r²SCAN predicts that CaU2O6 [Immm] has a unit-cell volume of 231.1 Å³, a number of atoms in the cell of 18 and a volume per atom of 12.84 Å³.
r2SCAN-L gives orthorhombic Au$_{3}$AsS$_{4}$ [Pmn2$_{1}$] a unit-cell volume (16 atoms) of 407.6 Å³.
GGA-PBEsol gives tetragonal CsKMg$_{2}$Sb$_{2}$ [P4mm] a unit cell volume (6 atoms) of 203.0 Å³.
SevenNet-l3i5 (machine-learned potential) predicts that trigonal Cr$_{3}$NiAs$_{4}$ [P$\bar{3}$m1] has a volume of the unit cell of 126.6 Å³ and a number of atoms in the cell of 8.
PET-OMat-S (machine-learned potential) predicts that hexagonal ZnO [P6$_{3}$mc] has a volume of the unit cell of 248.0 Å³, a number of atoms in the cell of 20 and a volume per atom of 12.40 Å³.
revTPSS gives orthorhombic CuI [Cmcm] a unit cell volume of 186.7 Å³ and a number of atoms in the cell of 8.
LDA predicts that rock-salt KCl [Fm-3m] has a unit cell volume of 223.6 Å³, a number of atoms in the cell of 8 and a volume per atom of 27.95 Å³.
optB88-vdW gives hexagonal MgAg$_{2}$ [P6$_{3}$/mmc] a volume of the unit cell (12 atoms) of 240.4 Å³.
GGA-PBEsol predicts that tetragonal Mg$_{3}$Cu$_{4}$Sn [I4/mmm] has a cell volume (16 atoms) of 245.0 Å³.
r²SCAN gives tetragonal ThCo$_{2}$Ge$_{2}$ [P4/nmm] a cell volume of 164.4 Å³ and a number of atoms in the cell of 10.
HSE gives monoclinic AlGe [Cm] a volume of the unit cell of 167.2 Å³ and a number of formula units Z of 4.
HISS gives orthorhombic PtGe$_{2}$ [Pnnm] a volume of the unit cell (Z = 2) of 103.5 Å³ and a volume per atom of 17.25 Å³.
rev-vdW-DF2 gives monoclinic Hf$_{2}$SnS$_{6}$ [C2/m] a unit-cell volume (Z = 2) of 405.6 Å³.
PET-MAD-S 1.6 (machine-learned potential) predicts that monoclinic Al$_{8}$C$_{3}$SiGe$_{2}$ [Cm] has a unit cell volume (28 atoms) of 447.7 Å³ and a volume per atom of 15.99 Å³.
r2SCAN+rVV10 gives tetragonal BaPdIn$_{3}$ [I4mm] a volume of the conventional unit cell of 266.6 Å³ and a number of formula units Z of 2.
GGA-PBEsol predicts that SnPb3SSe3 [Pmm2] has a unit cell volume of 219.0 Å³ and a number of formula units Z of 1.
rev-vdW-DF2 predicts that trigonal WTa$_{3}$Se$_{6}$Te$_{2}$ [P3m1] has a unit-cell volume of 275.4 Å³, a number of atoms in the cell of 12 and a volume per atom of 22.95 Å³.
PET-MAD-S 1.6 (machine-learned potential) gives tetragonal SbBN$_{2}$ [P$\bar{4}$m2] a unit cell volume (Z = 1) of 41.30 Å³.
r²SCAN predicts that orthorhombic Ti$_{3}$Ta$_{2}$VN$_{6}$ [Amm2] has a unit cell volume (Z = 2) of 234.4 Å³.
GGA-PBE gives cubic K$_{2}$TlVF$_{6}$ [Fm$\bar{3}$m] a volume of the conventional unit cell of 767.2 Å³, a number of atoms in the cell of 40 and a volume per atom of 19.18 Å³.
r²SCAN predicts that orthorhombic Y$_{2}$BiSbO$_{7}$ [C222$_{1}$] has a volume of the unit cell of 603.2 Å³ and a number of formula units Z of 4.
MACE-MPA-0 (machine-learned potential) predicts that TiMoN2 [Pmm2] has a unit cell volume (4 atoms) of 39.29 Å³.
GGA-PBEsol predicts that hexagonal FeNiSb [P$\bar{6}$2m] (remark: not the ground state) has a volume of the unit cell of 130.8 Å³, a number of formula units Z of 3 and a volume per atom of 14.53 Å³.
revPBE predicts that cubic PbTiO3 [Pm-3m] has a cell volume of 63.49 Å³, a number of atoms in the cell of 5 and a volume per atom of 12.70 Å³.
PET-MAD-S 1.6 (machine-learned potential) gives BaSrAg2P2 [P-3m1] a conventional cell volume of 148.3 Å³ and a number of formula units Z of 1.
r2SCAN+rVV10 predicts that AgPd2Te4 [Fd-3m] has a unit cell volume (Z = 8) of 1482 Å³ and a volume per atom of 26.47 Å³.
GGA-PBE predicts that cubic ScZrF$_{6}$ [Fm$\bar{3}$m] has a unit-cell volume of 574.7 Å³ and a number of atoms in the cell of 32.
PET-OMat-S+D3(BJ) (machine-learned potential) gives rhombohedral Li$_{2}$TaVO$_{6}$ [R3] a unit-cell volume (hexagonal axes, 30 atoms) of 299.1 Å³.
GGA-PBEsol predicts that monoclinic CsRbO$_{2}$ [C2/c] has a conventional cell volume of 376.8 Å³ and a number of formula units Z of 4.
r2SCAN+rVV10 predicts that tetragonal Cs$_{2}$MnCl$_{4}$ [I4/mmm] (remark: not the ground state) has a unit cell volume of 434.7 Å³, a number of atoms in the cell of 14 and a volume per atom of 31.05 Å³.
r2SCAN+U gives szomolnokite (FeSO$_{4}$·H$_{2}$O) [C2/c] a volume of the conventional unit cell of 367.6 Å³, a number of atoms in the cell of 36 and a volume per atom of 10.21 Å³.
GGA-PBEsol gives orthorhombic Hf$_{3}$PbO$_{8}$ [Immm] a unit cell volume (24 atoms) of 309.3 Å³ and a volume per atom of 12.89 Å³.